{"formula": "Mn9Al", "sg": "P4/mmm, tetragonal", "xc": "DFT (r2SCAN)", "remark": "the magnetic order is undecided", "net magnetic moment [μB per formula unit]": 3.68}
{"formula": "Sr2Cd", "sg": "I4/mmm, tetragonal", "xc": "DFT (r2SCAN)", "net moment [μB/formula unit]": 0.00}
{"formula": "MnFe7", "sg": "Cmmm, orthorhombic", "xc": "DFT (r2SCAN)", "remark": "another spin order may be lower", "net magnetic moment per formula unit [μB]": 22.37}
{"formula": "CuAgMnSbS4", "sg": "I-4", "xc": "DFT (LDA)", "remark": "another spin order may be lower", "total magnetic moment [μB/formula unit]": 4.02}
{"formula": "Co4InGa", "sg": "P-6m2, hexagonal", "xc": "DFT-PBE", "remark": "another spin order may be lower", "net magnetic moment [μB/formula unit]": 3.85}
{"formula": "double perovskite La2CrFeO6", "sg": "P21/c, monoclinic", "xc": "PBE+U", "total spin moment [μB/formula unit]": 8.0}
{"formula": "In4Se3S", "sg": "P63mc", "xc": "r2SCAN+rVV10", "total magnetic moment per formula unit [μB]": 0.00}
{"formula": "La2Co3MnSi4", "sg": "P-4m2", "xc": "DFT-PBE", "remark": "another spin order may be lower", "total spin moment per formula unit [μB]": 0.57}
{"formula": "MoAlGe", "sg": "Fdd2, orthorhombic", "xc": "DFT (r2SCAN)", "total magnetic moment [μB/formula unit]": 0.00}
{"formula": "LaFe2CoC", "sg": "P4/mmm, tetragonal", "xc": "DFT-PBEsol", "remark": "doubtful: two programs disagree under PBEsol; another spin order may be lower", "net magnetic moment [μB per formula unit]": 1.72}
{"formula": "W2V2S5Te3", "sg": "P3m1, trigonal", "xc": "HSE06+D3(BJ)", "remark": "another spin order may be lower", "net magnetic moment [μB per formula unit]": 2.00}
{"formula": "Cs3LiBS4", "sg": "C2/m, monoclinic", "xc": "DFT (r2SCAN)", "net magnetic moment [μB per formula unit]": 0.00}